First-principles data

* S1 Se1 Sn1, two-dimensional structure: r²SCAN (remark: doubtful) electron affinity 5.36 eV
* Ta2TeSe (R3m): optB86b-vdW net magnetic moment 0.00 μB per atom